Simulation summary

When cubic ordered Mg₀.₂₅Zn₀.₇₅Au (Im3̄m) is calculated with r2SCAN, the formation energy is -0.32 eV per atom.

We ran PET-OMat-S+D3(BJ) (machine-learned potential) on CdBiS2Br (C2/m) and found that its formation energy is -0.74 eV per atom.

We ran r2SCAN+rVV10 on C16H16N2O5Zn (P-1) and found that its formation energy is -0.32 eV per atom.

We ran r2SCAN on triclinic K₆Pb₂O₅ (P1̄) and found that its formation energy is -1.39 eV per atom.

We ran TPSS on Y2ZrO3 (I4/mmm) (remark: doubtful: it includes the strain energy of another functional's geometry) and found that its formation energy is -2.75 eV per atom.

When tetragonal CsY(BH₄)₄ (I4₁/a) is calculated with r2SCAN, the formation energy is -0.37 eV per atom.

When monoclinic La₂CoF₈ (C2/m) is calculated with r2SCAN+U, the formation energy is -3.86 eV per atom.

When rhombohedral LaSc₂Cu₉ (R3̄m) is calculated with r2SCAN, the formation energy is -0.19 eV per atom.

When tetragonal Sr₃LaIn₄ (P4/mmm) is calculated with r2SCAN, the formation energy is -0.56 eV per atom.

We ran PBEsol on monoclinic In₆GaBi₂ (C2/m) and found that its formation energy is 0.03 eV per atom.

When agmantinite (Ag₂MnSnS₄) is calculated with r2SCAN, the formation energy is -0.53 eV per atom.

When monoclinic Zn₃TeO₆ (P2₁/c) is calculated with r2SCAN, the formation energy is -1.42 eV per atom.

We ran r2SCAN+rVV10 on triclinic CdIn₂Te₃Se (P1) and found that its formation energy is -0.53 eV per atom.

When sillenite Bi₁₂GeO₂₀ is calculated with LAK, the formation energy is -1.38 eV per atom.

We ran r2SCAN+rVV10 on tetragonal LuPt₂CdBi₂ (I4̄2d) and found that its formation energy is -0.66 eV per atom.

When Ti3Ir (Fm-3m) is calculated with LAK (remark: doubtful: the cells may be in different spin or electronic states, so their differences needn't come from the stated change), the formation energy is -0.57 eV per atom.

We ran r2SCAN+rVV10 on monoclinic C₄H₆N₆O (Cc) and found that its formation energy is -0.13 eV per atom.

We ran r2SCAN on orthorhombic TaMo₂C₂ (Cmc2₁) and found that its formation energy is -0.34 eV per atom.

When Gd(OH)S (Pnma) is calculated with r2SCAN, the formation energy is -2.19 eV per atom.

We ran r2SCAN on AcMg2In2 (I4/mmm) and found that its formation energy is -0.47 eV per atom.

We ran r2SCAN on MoNiAs (Pnma) and found that its formation energy is -0.17 eV per atom.

When rhombohedral RbK₄AuAs₂ (R3̄m) is calculated with r2SCAN+D3(BJ) (remark: doubtful: it includes the strain energy of another functional's geometry), the formation energy is -0.58 eV per atom.

We ran r2SCAN on Zr5Ru4Au (P4/mmm) and found that its formation energy is -0.67 eV per atom.

When trigonal CsNp(PO₄)₂ (P3̄) is calculated with r2SCAN+U, the formation energy is -2.74 eV per atom.

We ran r2SCAN on LiNdTiO4 (P4/nmm) and found that its formation energy is -3.29 eV per atom.

When SrCuBiF (P4/nmm) is calculated with PET-MAD-S 1.6 (machine-learned potential), the formation energy is -1.76 eV per atom.

When PbSn3Te4 (Cmmm) is calculated with PBEsol, the formation energy is -0.31 eV per atom.

We ran r2SCAN on monoclinic LiAg₃PbTiO₆ (C2) and found that its formation energy is -1.43 eV per atom.

When triclinic Ge₂B₂O₇ (P1̄) is calculated with r2SCAN, the formation energy is -2.04 eV per atom.

We ran RPA@r2SCAN on hexagonal LiGeN (P6₃mc) and found that its formation energy is -0.35 eV per atom.

When tetragonal Mn2B (I4/mcm) is calculated with HSE06, the formation energy is 0.18 eV per atom. In the lab, it shows a formation enthalpy of -91.6 kJ/mol (tetragonal, 298 K).

When Ir5B4 (P63/mmc) is calculated with r2SCAN, the formation energy is -0.21 eV per atom.